trigonal Cd6OTe5 (space group P3m1, no. 156)
functional: HSE06 hybrid DFT
unit cell volume: 385.2 Å³
number of atoms in the cell: 12

LaLuAl2O6 (space group R32)
functional: SevenNet-0 (machine-learned potential)
unit cell volume (hexagonal axes, Z = 3): 319.4 Å³

triclinic CaZnMn(AsO4)2(OH)·H2O (space group P1, no. 1)
functional: r²SCAN+U
unit cell volume: 187.0 Å³
number of atoms in the cell: 18

SbSeI (space group Pnma)
functional: PBE+D3(BJ)
unit cell volume (12 atoms): 368.5 Å³
volume per atom: 30.71 Å³

trigonal HgBiP (space group P3m1, no. 156)
functional: PET-OMAD-S (machine-learned potential)
unit cell volume: 73.95 Å³
number of formula units Z: 1

C15 TiCo2 (space group Fd-3m, no. 227)
functional: MS1
unit cell volume (24 atoms): 283.1 Å³
volume per atom: 11.80 Å³

tetragonal Ti3Fe5B2 (space group P4/mbm, no. 127)
functional: DFT (PBE)
unit cell volume: 216.8 Å³
number of formula units Z: 2

orthorhombic AgCuS (space group Cmcm, no. 63)
functional: PBEsol+D3
remark: doubtful: it relaxed to a cell whose proportions differ from the given one's by over 8%
unit cell volume (12 atoms): 197.4 Å³

Ru5Rh2 (space group C2/m)
functional: MACE-MPA-0 (machine-learned potential)
unit cell volume: 197.0 Å³
number of atoms in the cell: 14

trigonal Sc2CuIn3 (space group P3m1, no. 156)
functional: r²SCAN+D3(BJ)-ATM
unit cell volume: 126.4 Å³
number of atoms in the cell: 6

LuScIn4S8 (space group C2/m)
functional: PET-MAD-S 1.6 (machine-learned potential)
unit cell volume (28 atoms): 675.4 Å³

monoclinic LiNb13O33 (space group C2/m, no. 12)
functional: HSE06 hybrid DFT
unit cell volume: 1308 Å³
number of formula units Z: 2

hexagonal LiF (space group P-6m2, no. 187)
functional: HSE06 hybrid DFT
unit cell volume (12 atoms): 97.08 Å³

orthorhombic Nb3Mo2Ru (space group Cmmm, no. 65)
functional: r2SCAN meta-GGA
unit cell volume (24 atoms): 393.1 Å³

trigonal Pt4TeSe4 (space group P-3m1, no. 164)
functional: vdW-DF3-opt2
unit cell volume: 182.2 Å³
number of formula units Z: 1

rhombohedral CsLiAuSb (space group R3m, no. 160)
functional: r²SCAN+rVV10
unit cell volume (hexagonal axes, 12 atoms): 374.8 Å³